Simulation summary

r2SCAN+rVV10 predicts that BaRh2GeP (space group I4mm) has a unit cell volume of 206.0 Å³ and a number of formula units Z of 2.
r2SCAN+rVV10 predicts that trigonal GeSSe (space group P3m1) has a conventional cell volume (3 atoms) of 64.21 Å³.
DFT-PBEsol gives tetragonal ZnF$_{2}$ a volume of the unit cell of 69.60 Å³ and a number of atoms in the cell of 6.
DFT-PBEsol gives monoclinic CrGaV$_{2}$O$_{8}$ (space group C2/m) a cell volume (24 atoms) of 274.3 Å³.
MACE-MPA-0 (machine-learned potential) predicts that monoclinic RuCoSi$_{2}$ (space group P2$_{1}$) has a unit cell volume (8 atoms) of 96.56 Å³.
MACE-MPA-0 (machine-learned potential) predicts that tetragonal Mg$_{3}$Ga (space group I4/mmm) has a unit cell volume of 168.2 Å³ and a number of atoms in the cell of 8.
SevenNet-0 (machine-learned potential) gives La2TiO5 (space group Pnma) a unit cell volume (32 atoms) of 503.6 Å³.
MACE-MPA-0 (machine-learned potential) gives tetragonal CoPtNiGa (space group P4/nmm) a cell volume of 103.9 Å³ and a number of formula units Z of 2.
MACE-MPA-0 (machine-learned potential) gives monoclinic Mg$_{2}$SiGeO$_{6}$ (space group C2/m) a volume of the conventional unit cell of 178.5 Å³ and a number of formula units Z of 2.
HSE06+D3 predicts that rhombohedral UTeO$_{6}$ (space group R$\bar{3}$) has a cell volume (hexagonal axes, Z = 3) of 331.9 Å³.
DFT-HSE06 gives monoclinic SrY$_{2}$S$_{4}$ (space group P2/m) a conventional cell volume (Z = 1) of 189.3 Å³.
SevenNet-l3i5 (machine-learned potential) gives monoclinic ordered Cd$_{0.2}$Hg$_{0.8}$Se$_{0.2}$S$_{0.4}$Te$_{0.4}$ (space group Cm) a volume of the conventional unit cell (20 atoms) of 625.9 Å³.